{"compound": "palladium platinum telluride PdPtTe2", "space_group": "No. 164", "method": "revPBE", "unit cell volume [Å³]": 89.84, "number of atoms in the cell": 4}
{"compound": "ferrous bromide", "space_group": "No. 164", "method": "revPBE", "remark": "it relaxed far from the starting structure", "unit cell volume (3 atoms) [Å³]": 108.0}
{"compound": "lacunar spinel GaV4Se8", "space_group": "No. 216", "method": "OFR2", "unit cell volume (Z = 4) [Å³]": 1030, "volume per atom [Å³]": 19.81}
{"compound": "In5GaN6", "space_group": "P3m1", "method": "PBEsol", "unit cell volume (12 atoms) [Å³]": 177.6}
{"compound": "Na3BaSr2AsSb2", "space_group": "No. 38", "method": "MS0", "unit cell volume [Å³]": 570.2, "number of atoms in the cell": 18}
{"compound": "chromium thiochloride", "space_group": "No. 57", "method": "r²SCAN+rVV10", "unit cell volume (Z = 4) [Å³]": 230.8, "volume per atom [Å³]": 19.23}
{"compound": "Ca3SiS", "space_group": "No. 74", "method": "PET-OMAD-S+D3(BJ) (machine-learned potential)", "unit cell volume (20 atoms) [Å³]": 527.2, "volume per atom [Å³]": 26.36}
{"compound": "Ba3SrTaNbO9", "space_group": "No. 156", "method": "r²SCAN+D3(BJ)-ATM", "unit cell volume [Å³]": 232.0, "number of atoms in the cell": 15}